First-principles data

crystal; symmetry; system; method; remark; result
orthorhombic ReCoN2; #25; -; r2SCAN; -; formation energy -0.03 eV per atom
orthorhombic PaAuKTe3; #63; -; r2SCAN+rVV10; -; largest spin moment within a sphere 1.08 μB
stannite ZnCu2SiTe4; #121; vacant Te site; HSE06; -; "transition level above valence band (0/-1) 0.92 eV; transition level below conduction band (0/-1) 0.22 eV; transition level above valence band (-1/-2) 1.00 eV; transition level below conduction band (-1/-2) 0.14 eV"
tetragonal SnS2; #141; Be atom occupying a Sn lattice site, 1 in 8; PBEsol; -; substitution energy 1.40 eV
amorphous As26Ge26Ga17Se31; -; -; r2SCAN+rVV10; a learned potential made the glass; "harmonic heat capacity (100 K) 0.221 J/(g K); harmonic heat capacity (150 K) 0.271 J/(g K); harmonic heat capacity (200 K) 0.295 J/(g K); harmonic heat capacity (250 K) 0.308 J/(g K); harmonic heat capacity (300 K) 0.316 J/(g K); harmonic heat capacity (400 K) 0.323 J/(g K)"
tetragonal ScK2Si4O10F; #87; electrons; r2SCAN + SOC; -; "Seebeck coefficient at 300 K (doping 1e+18 per cm³) -413 μV/K; Seebeck coefficient at 300 K (doping 1e+19 per cm³) -222 μV/K; Seebeck coefficient at 300 K (doping 1e+20 per cm³) -75 μV/K; Seebeck coefficient at 300 K (doping 1e+21 per cm³) -26 μV/K"
rhombohedral Ga12Rh6Ba; #166; -; r2SCAN; -; "interband ε2 (3 eV) 13; interband ε2 (5 eV) 9.4"
YAlO3; Imma; -; r2SCAN; -; "elastic constant (C11) 402 GPa; elastic constant (C12) 105 GPa; elastic constant (C13) 104 GPa; elastic constant (C22) 321 GPa; elastic constant (C23) 144 GPa; elastic constant (C33) 455 GPa"
Hf2ZrTiN; P4/mmm; -; r2SCAN; -; "reflectance (450 nm) 52 %; reflectance (550 nm) 52 %; reflectance (633 nm) 53 %; reflectance (650 nm) 53 %"
Cu2Zn5Ga12; C2/m; -; r2SCAN; -; "electrons per atom (filled shells, Ga 4p) 2.3; band centre from the Fermi level (filled shells, Ga 4p) -3.95 eV"
alpha-PbO2-type GeO2; #60; vacant O site; DD-RSH-CAM; further charges may be stable; "transition level above valence band (+2/0) 3.93 eV; transition level below conduction band (+2/0) 1.32 eV"
triclinic HgPSe2S; #2; -; r2SCAN+rVV10 shifted to the HSE06 gap; -; "computed onset above band gap 0.43 eV; onset of direct absorption at 10 per μm 3.12 eV; direct absorption at 589 nm 0.00 per μm; efficiency of an ideal solar cell 0.5 μm thick by direct absorption 8.7 %"
rhombohedral RhLa2Se; #166; -; r2SCAN+rVV10; -; "unscreened plasma energy of free electrons 3.60 eV; least unscreened plasma energy over polarisations 3.51 eV; lowest plasmon 10.94 eV; sunlight absorbed by an opaque piece 61 %; daylight through a 10 nm film 39 %; width of hyperbolic range 0.00 eV"
α-GeTe; R3m; Y on Ge's site, in the growth that favours it most; r2SCAN+rVV10 with HSE06 band edges; further charges may be stable; "formation energy with Fermi level at valence band top (charge +1) 0.70 eV; formation energy with Fermi level at valence band top (charge 0) 1.42 eV"
tetragonal In2Te5; #87; -; r2SCAN+rVV10; -; "shear modulus 16.6 GPa; Young's modulus 39.6 GPa; Poisson ratio 0.20; density 5.97 g/cm³; hydrostatic bulk modulus 21.3 GPa; universal anisotropy index 0.44"
orthorhombic Ba5P2O2; #46; -; r2SCAN+rVV10; -; "mean on site force constant (Ba) 76 N/m; mean on site force constant (P) 58 N/m; mean on site force constant (O) 76 N/m"
orthorhombic Mn3TeCl10; #34; -; r2SCAN+rVV10; -; volume 23.6 Å³ per atom
tetragonal CuGd2O4; #139; -2.4% uniaxial strain along [100], other dimensions held; r2SCAN; -; net magnetic moment 2.01 μB per atom
triclinic C9H11NO3; #1; at 1 GPa; G0W0+BSE; -; "binding energy of the lowest direct exciton 1.436 eV; energy of the lowest bright exciton 4.507 eV; refractive index at 589 nm with excitons 1.757"
tetragonal BiIn2CuSe2; #119; -; r2SCAN+D3(BJ); doubtful: it includes the strain energy of another functional's geometry; formation energy -0.30 eV per atom
ZrTi2Nb; P4/mmm; -; r2SCAN; -; "interband ε2 (0.5 eV) 67; interband ε2 (0.75 eV) 54; interband ε2 (1 eV) 53; interband ε2 (1.25 eV) 38; interband ε2 (1.5 eV) 28; interband ε2 (2 eV) 17"
tetragonal Ag2SrBaS2F2; #99; holes; HSE06 + SOC; -; "Seebeck coefficient at 300 K (doping 1e+18 per cm³) 634 μV/K; Seebeck coefficient at 300 K (doping 1e+19 per cm³) 436 μV/K; Seebeck coefficient at 300 K (doping 1e+20 per cm³) 240 μV/K; Seebeck coefficient at 300 K (doping 1e+21 per cm³) 63 μV/K"
orthorhombic AuAgMg; #63; -; r2SCAN; -; "states at the Fermi level per eV per atom of its element (Ag 4d) 0.029; states at the Fermi level per eV per atom of its element (Au 5d) 0.039"
orthorhombic AuZr; #63; -; HSE06; -; "density of states within about 0.2 eV of the Fermi level 0.771 states/eV per atom; mean Fermi velocity 3.010 10⁵ m/s"